crystal, symmetry, case, functional, result
rhombohedral Mo2Si3C5, "R3m, #160", -1% [0001] uniaxial strain, r2SCAN, calculated electronic band gap 0.00 eV
monoclinic CsGaH3, "C2/m, #12", -, r2SCAN, formation energy from the elements -0.28 eV atom⁻¹